With PBE, we obtain for K2ReN3 in Cmc2_1, no. 36 a unit-cell volume of 507.1 Å³ and a number of atoms in the cell of 24.